Simulation summary

Formula & Symmetry & Theory & Result \\
\hline
RaNi12B6 & Cmcm & DFT-r2SCAN & total magnetic moment per formula unit 0.00 μB \\
SrPtPb$_3$ & #107 & DFT-r2SCAN & magnetic moment 0.00 μB per formula unit \\